DFT results

At the Boltzmann equation in the hybrid HSE06 level, MgCrP2O7 [C2] (temperature: 600) shows a mean width of the phonons, as a share of their frequency, at 600 K by the Boltzmann equation in HSE06 of 11.62 %.